First-principles data

formula, space group, theory, remark, total spin moment [μB/formula unit]
tetragonal Ag2CuAsSe4, #82, GGA-PBEsol, -, 0.00
monoclinic YMoN3, #15, HSE06, -, 0.00
monoclinic Na2SrIn2O5, #12, r²SCAN, -, 0.00
triclinic CuPt3AlSn3Te4, #1, rev-vdW-DF2, -, 0.00
rhombohedral KYbS2, #166, r²SCAN, -, 0.00
orthorhombic CaSeO4, #64, r²SCAN, -, 0.00
hexagonal Co3Cu, #187, BLYP, another spin order may be lower, 4.72
FePdSnPb3, C2, GGA-PBEsol, another spin order may be lower, 2.19
orthorhombic PbHg(SCN)4, #23, r²SCAN, -, 0.00
triclinic OsTe2Cl12, #2, r²SCAN+rVV10, the magnetic order is undecided, 0.00
Pt10NiPd, Cm, PBEsol+SOC, doubtful; another spin order may be lower, 1.65
BaSnS, P4/nmm, r²SCAN+rVV10, -, 0.00